Simulation summary

FeGeMn2 (space group P4/mmm, tetragonal) by r²SCAN => E(lowest collinear) − E(noncollinear) 36.7 meV per magnetic atom, non-collinear energy gain ΔE at fixed cell and atomic positions 45.9 meV per magnetic atom, E(lowest coplanar or collinear) − E(noncoplanar) 0.0 meV per magnetic atom, stabilisation energy of the lowest-energy order found (collinear or non-collinear) with respect to the candidate's own magnetic order 36.7 meV per magnetic atom, relative spin angle θ for the closest neighbors that are not collinear 69 deg, m_net per magnetic atom (spins free to rotate) 1.59 Bohr magnetons
Ge2Mn5Na2O10 (space group C2, monoclinic) by r²SCAN+U => E(lowest collinear) − E(noncollinear) 3.0 meV per magnetic atom, non-collinear energy gain ΔE at fixed cell and atomic positions 2.5 meV per magnetic atom, E(lowest coplanar or collinear) − E(noncoplanar) 0.0 meV per magnetic atom, stabilisation energy of the lowest-energy order found (collinear or non-collinear) with respect to the candidate's own magnetic order 3.0 meV per magnetic atom, relative spin angle θ for the closest neighbors that are not collinear 137 deg, m_net per magnetic atom (spins free to rotate) 0.56 Bohr magnetons
Mn3B (space group P6322) by r²SCAN => E(lowest collinear) − E(noncollinear) 55.4 meV per magnetic atom, non-collinear energy gain ΔE at fixed cell and atomic positions 60.9 meV per magnetic atom, E(lowest coplanar or collinear) − E(noncoplanar) 7.8 meV per magnetic atom, stabilisation energy of the lowest-energy order found (collinear or non-collinear) with respect to the candidate's own magnetic order 55.4 meV per magnetic atom, relative spin angle θ for the closest neighbors that are not collinear 134 deg, m_net per magnetic atom (spins free to rotate) 0.00 Bohr magnetons